First-principles data

According to SOGGA, Mn$_{8}$Te$_{3}$Se$_{5}$ (space group Cm, no. 8) (remark: not the ground state) has a magnetic moment of 23.92 μB/formula unit.